DFT results

Formula & Space group & Case & Method & Result \\
\hline
rhombohedral Nb$_2$CN & R$\bar{3}$m, no. 166 & (0001) biaxial strain, ε = +2.4% & SevenNet-l3i5 (machine-learned potential) & E$_{strain}$ 13.96 meV/atom; mean in-plane normal stress in the tension-positive convention 8.195 GPa \\
trigonal InB$_2$N$_2$P & P3m1, no. 156 & - & GGA-PBE & effective mass of electrons 0.19 m_0 \\
tetragonal GaCu$_2$Zr$_2$ & P4/mbm, no. 127 & - & isotropic Eliashberg theory in PBEsol & T$_c$ (isotropic Migdal–Eliashberg) 0.3 K \\
trigonal Ga$_2$Al$_2$Sr & P$\bar{3}$m1, no. 164 & - & GGA-PBE & density of states within about 0.2 eV of the Fermi energy 0.451 states/eV per atom \\